When Ni<sub>6</sub>SnTe<sub>2</sub> (I4mm, no. 107) is calculated with PBEsol+DMFT, the electronic heat capacity coefficient γ is 19.395 mJ/(mol K²).